DFT results

Within r2SCAN, TiVB (space group P-62m) is found to have a density of 5.23 g/cm³, a cohesive energy of 5.72 eV/atom and a states at Fermi level of 0.51 per eV per atom.
Within PBE, CrBO3 (space group Pnma, no. 62) is found to have a density of 4.04 g/cm³, an energy above competing phases of 53 meV/atom and a cohesive energy of 6.07 eV/atom.
rock-salt ZnTe (space group Fm-3m, no. 225) was studied in PW91 (remark: doubtful: it includes the strain energy of another functional's geometry), where its energy relative to the zinc blende structure equals 301.7 meV/atom.
BiPt2O4 (space group I41/a) was studied in r2SCAN, where its net magnetic moment equals 0.0 μB/atom.
Ta3HfC4 (space group P4/mmm, no. 123) was studied in r2SCAN, where its lowest optical phonon at the zone centre (negative if imaginary) equals 116.6 cm⁻¹.
H2ZnO2 (space group P-3m1, no. 164) was studied in HSE06@PBE, where its theoretical band gap equals 4.6 eV.
Within r2SCAN, CuAlGeS4 (space group Imma, no. 74) is found to have a shear modulus of 48 GPa and a Young's modulus of 124 GPa.
Within PBE, NbS (space group P63mc, no. 186) is found to have a density of 6.55 g/cm³, an energy above competing phases of 49 meV/atom, a cohesive energy of 5.99 eV/atom and a states at Fermi level of 0.59 per eV per atom.